Simulation summary

formula; space group; theory; result
Fr3PbHg2F9; P-3m1; r²SCAN; field gradient's asymmetry (Pb) 0.00
MgRhSn; P4/nmm; r²SCAN; field gradient's asymmetry (Sn) 0.00
BaMgAg3; P63/mmc; r²SCAN; field gradient's asymmetry (Ag) 0.07
RuPt; P4/nmm; r²SCAN; field gradient's asymmetry (Ru) 0.00
spinel CdGa2O4; Fd-3m; r²SCAN; "field gradient's asymmetry (O) 0.00; quadrupole coupling size (O) 0.591 MHz; highest NQR line (O) 0.177 MHz"
spinel ZnCr2S4; Fd-3m; r²SCAN; "field gradient's asymmetry (S) 0.00; quadrupole coupling size (S) 5.19 MHz; highest NQR line (S) 2.60 MHz"
LiInHfBr6; P-31c; r2SCAN+rVV10; "field gradient's asymmetry (Hf) 0.00; quadrupole coupling size (Hf) 98.9 MHz; highest NQR line (Hf) 21.2 MHz; field gradient Vzz (Br) 15.0 ×10²¹ V/m²; field gradient's asymmetry (Br) 0.40; quadrupole coupling size (Br) 112 MHz"
Ir2NbGa; P4/mmm; r²SCAN; "field gradient's asymmetry (Nb) 0.00; field gradient Vzz (Ga) -1.92 ×10²¹ V/m²; field gradient's asymmetry (Ga) 0.00"
PdAuBi6; R-3; r2SCAN+rVV10; "field gradient's asymmetry (Pd) 0.00; field gradient Vzz (Bi) -19.5 ×10²¹ V/m²; field gradient's asymmetry (Bi) 0.54"
LaPd4CuZn2; R-3m; r²SCAN; "field gradient's asymmetry (Zn) 0.00; quadrupole coupling size (Zn) 10.5 MHz; highest NQR line (Zn) 3.15 MHz"